With N12, we obtain for Sc5TiRu8In2 (P2/m) a unit cell volume (16 atoms) of 252.5 Å³ and a volume per atom of 15.78 Å³.
Calculations on Sc₂RuRh (Fm3̄m, cubic) with DFT-r2SCAN yield a volume of the unit cell (Z = 4) of 261.8 Å³.
With DFT-PBE, we obtain for Nd₃NiB₃C₃ (P6₃/m, hexagonal) a volume of the unit cell of 372.2 Å³ and a number of formula units Z of 2.
Calculations on GeSc2SeTe3 (Imm2) with PET-MAD-S 1.6 (machine-learned potential) yield a unit cell volume of 400.2 Å³, a number of formula units Z of 2 and a volume per atom of 28.59 Å³.
Calculations on LiHoO₂ (P3m1, trigonal) with DFT-r2SCAN yield a unit cell volume of 51.76 Å³ and a number of atoms in the cell of 4.
With r²SCAN-L, we obtain for Al3In3P4As2 (P3m1) a unit-cell volume (Z = 1) of 286.0 Å³.
With r²SCAN+rVV10, we obtain for ZrNi₂Cu₃ (P6/mmm, hexagonal) a unit cell volume (6 atoms) of 77.67 Å³ and a volume per atom of 12.94 Å³.
With DFT-PBEsol, we obtain for ordered ZnS₀.₅Te₀.₅ (P3m1, trigonal) a unit cell volume of 93.86 Å³, a number of atoms in the cell of 4 and a volume per atom of 23.47 Å³.
Calculations on Sr₂Nb₅O₉ (P4/mmm, tetragonal) with r²SCAN+rVV10 yield a unit-cell volume (Z = 1) of 205.8 Å³ and a volume per atom of 12.86 Å³.
With DFT-r2SCAN, we obtain for NaAu₃TiTe₄ (P4̄3m, cubic) a conventional cell volume of 272.1 Å³, a number of formula units Z of 1 and a volume per atom of 30.23 Å³.
Calculations on MoReSe₄ (P6̄m2, hexagonal) with PBE+D3(BJ) yield a cell volume V (6 atoms) of 116.5 Å³.
With DFT-r2SCAN, we obtain for ThIrH3 (P-6m2) a volume of the conventional unit cell (Z = 1) of 62.55 Å³ and a volume per atom of 12.51 Å³.
Calculations on In₃GaSbAs₃ (R3m, rhombohedral) with DFT-PBEsol yield a cell volume V (hexagonal axes) of 678.7 Å³ and a number of formula units Z of 3.
With PET-OMat-S (machine-learned potential), we obtain for Co2AgPd2Si5 (P4mm) a volume of the conventional unit cell of 135.2 Å³ and a number of atoms in the cell of 10.
Calculations on Au₂AgGa (R3̄m, rhombohedral) with BEEF-vdW yield a volume of the unit cell (hexagonal axes) of 221.4 Å³ and a number of formula units Z of 3.
With DFT-r2SCAN, we obtain for NbFeB₂ (Pnma, orthorhombic) a volume of the unit cell of 156.8 Å³ and a number of atoms in the cell of 16.